Calculated properties

At the r2SCAN+U level, CoInO3 (space group Pnma) shows a hole effective mass along a of 2.5 m_0, a c-axis hole effective mass of 2.5 m_0 and a hole effective mass along the b axis of 2.9 m_0.
At the HSE06 level, Ti2Co4IrPt (space group P4/mmm) (1 + 1 superlattice) shows a density of states within about 0.4 eV of the Fermi energy of 0.356 states/eV per atom.
According to r2SCAN, Ti2CoNiIr2Ga2 (space group P-4m2) has a mean Bader basin volume V_Bader of Ti of 8.9 Å³, a mean Bader basin volume V_Bader of Co of 12.5 Å³, a mean Bader basin volume V_Bader of Ni of 12.7 Å³, a mean Bader basin volume V_Bader of Ir of 20.9 Å³ and a mean Bader basin volume V_Bader of Ga of 11.8 Å³.
At the r2SCAN level, Ba4SrMg (space group P4/mmm) shows a magnetic moment of 0.1 μB/atom.